1. Li2ZnBr4 (Pnma): DFT-r2SCAN C_V,m at 50 K 74.9 J/(mol K), C_V,m at 100 K 126.7 J/(mol K), C_V,m at 200 K 158.9 J/(mol K), C_V,m at 298 K 167.3 J/(mol K), C_V,m at 600 K 172.9 J/(mol K), C_V,m at 1000 K 173.6 J/(mol K)
2. carbon dioxide (CO2) (P4_2/mnm): r2SCAN+rVV10 phonon entropy at 50 K 11.7 J/(mol K), phonon entropy at 100 K 30.9 J/(mol K), phonon entropy at 200 K 57.6 J/(mol K), phonon entropy at 298 K 75.9 J/(mol K), phonon entropy at 600 K 114.0 J/(mol K), phonon entropy at 1000 K 146.1 J/(mol K)
3. PtNi7 (Fm-3m): PBEsol+DMFT electronic specific heat coefficient C_el/T 145.76 mJ/(mol K²)
4. CaHf(SO4)3 (R3c): DFT-r2SCAN C_V,m at 50 K 70 J/(mol K), C_V,m at 100 K 136 J/(mol K), C_V,m at 200 K 218 J/(mol K), C_V,m at 298 K 274 J/(mol K), C_V,m at 600 K 360 J/(mol K), C_V,m at 1000 K 398 J/(mol K)
5. La3RhAl3Si2 (P-62m): DFT-r2SCAN energy above the convex hull 51 meV atom⁻¹, crystal binding energy relative to isolated atoms 4.92 eV/atom, density of states at the Fermi level 0.33 per eV per atom, unrenormalised electronic heat capacity coefficient 6.93 mJ/(mol K²), density 5.48 g cm⁻³
6. NbGe (P2_13): DFT-r2SCAN C_V,m at 50 K 11.6 J/(mol K), C_V,m at 100 K 30.0 J/(mol K), C_V,m at 200 K 43.2 J/(mol K), C_V,m at 298 K 46.6 J/(mol K), C_V,m at 600 K 49.0 J/(mol K), C_V,m at 1000 K 49.6 J/(mol K)
7. BaAu2SnSeS3 (P1): r2SCAN+rVV10 phonon entropy at 50 K 70.4 J/(mol K), phonon entropy at 100 K 147.2 J/(mol K), phonon entropy at 200 K 255.2 J/(mol K), phonon entropy at 298 K 327.2 J/(mol K), phonon entropy at 600 K 462.4 J/(mol K), phonon entropy at 1000 K 563.2 J/(mol K)
8. Sc4Zr5 (I4/mmm): DFT-r2SCAN energy above the convex hull 67 meV atom⁻¹, crystal binding energy relative to isolated atoms 4.90 eV/atom, density of states at the Fermi level 1.37 per eV per atom, unrenormalised electronic heat capacity coefficient 29.07 mJ/(mol K²), density 4.92 g cm⁻³